Simulation summary

Compound	Space group	Theory	Result
cubic cesium hexachloroselenate(IV)	Fm-3m	DFT (r2SCAN)	unit cell volume 1125 Å³; number of atoms in the cell 36; volume per atom 31.24 Å³
monoclinic bismuth monosulfide	C2/m	rVV10	unit cell volume (8 atoms) 227.5 Å³; volume per atom 28.44 Å³
YVRu2	Fm-3m	DFT (r2SCAN)	unit cell volume 258.1 Å³; number of formula units Z 4
cubic InLiC	F-43m	PBEsol+D3(BJ)	unit cell volume (Z = 4) 148.7 Å³
trigonal CsRbGeF6	P3m1	DFT (PBE)	unit cell volume 170.3 Å³; number of atoms in the cell 9
hexagonal Ga3Pd2Gd	P6/mmm	DFT (r2SCAN)	unit cell volume 104.7 Å³; number of atoms in the cell 6
orthorhombic Mg6As	Pmmn	DFT (r2SCAN)	unit cell volume 1609 Å³; number of formula units Z 10; volume per atom 22.99 Å³
orthorhombic TiZr2N	Immm	DFT (PBEsol)	unit cell volume 131.6 Å³; number of atoms in the cell 8; volume per atom 16.45 Å³
Cs4AsI	Imma	DFT (r2SCAN)	unit cell volume 2815 Å³; number of atoms in the cell 48
hexagonal GeSb4Te7	P-3m1	r2SCAN+rVV10	unit cell volume (12 atoms) 380.7 Å³
hexagonal Tl3Hg3CaNa2	P63/mcm	DFT (r2SCAN)	unit cell volume 474.7 Å³; number of formula units Z 2
Ta3NiSe	P4/mmm	r2SCAN+rVV10	unit cell volume 340.4 Å³; number of atoms in the cell 20
Ba2CaS3	Immm	PET-MAD-S 1.6 (machine-learned potential)	unit cell volume 357.1 Å³; number of formula units Z 2
rhombohedral ZnHg2PbSe4	R3m	DFT (PBEsol)	unit cell volume (hexagonal axes) 699.0 Å³; number of atoms in the cell 24; volume per atom 29.12 Å³
orthorhombic PbSiC2	Pmm2	rev-vdW-DF2	unit cell volume 62.66 Å³; number of atoms in the cell 4
tetragonal NiCo2Rh	P4mm	DFT (r2SCAN)	unit cell volume 46.54 Å³; number of atoms in the cell 4; volume per atom 11.63 Å³
triclinic GaPS3Se	P1	PET-MAD-S 1.6+D3(BJ) (machine-learned potential)	unit cell volume 138.3 Å³; number of formula units Z 1; volume per atom 23.06 Å³
tetragonal Ag5ZrSc4	P4/mmm	PET-OMat-S (machine-learned potential)	unit cell volume 203.2 Å³; number of formula units Z 1
V4Mo3Al	P4/mmm	DFT (PBEsol)	unit cell volume 112.3 Å³; number of atoms in the cell 8; volume per atom 14.04 Å³
rhombohedral AlSc2LuN4	R3m	DFT (r2SCAN)	unit cell volume (hexagonal axes, 24 atoms) 266.0 Å³
C	Fd-3m	PBE+D3	unit cell volume 45.38 Å³; number of atoms in the cell 8; volume per atom 5.673 Å³
trigonal Sn2SSe2Te	P3m1	DFT-LDA	unit cell volume 148.6 Å³; number of formula units Z 1; volume per atom 24.77 Å³
tetragonal Hg2BaAs2	I4/mmm	WC	unit cell volume (10 atoms) 249.9 Å³
tetragonal Ni3RuY4	P4/mmm	DFT (r2SCAN)	unit cell volume 153.8 Å³; number of formula units Z 1